First-principles data

When Al3GaLi4Se8 (I-4m2, no. 119) is calculated with HSE06 hybrid DFT, the cell volume is 733.9 Å³ and the number of formula units Z is 2.
When Ba2NbO6Sn (P4/mmm, no. 123) is calculated with DFT (PBEsol), the cell volume is 141.9 Å³ and the number of formula units Z is 1.